First-principles data

Calculations on ZnNi2Sc (Fm-3m) with r²SCAN yield a density of states at the Fermi level of 0.69 per eV per atom.